Simulation summary

CaTi₂O₄ (001) (Cmcm) covered by RuO₂ (110) (P4₂/mnm); r2SCAN+rVV10; interface separation energy 2.42 J/m^2; smallest cross-interface atomic separation 2.17 angstrom; work function difference (RuO₂ minus CaTi₂O₄) 2.81 eV